When WHBr2 (Cmcm) is calculated with r2SCAN+U+rVV10, the conventional cell volume (Z = 4) is 376.3 Å³.
We ran r²SCAN on Pt3Ru (#221) and found that its conventional cell volume is 60.20 Å³ and its number of formula units Z is 1.
We ran rigid-ion Morse (force field) on silicon dioxide (SiO2) (#82) (remark: doubtful) and found that its volume of the conventional unit cell (Z = 8) is 383.8 Å³ and its volume per atom is 15.99 Å³.
When ZnC2H5Cl (Pmn21) is calculated with r2SCAN+rVV10, the unit cell volume is 193.7 Å³ and the number of atoms in the cell is 18.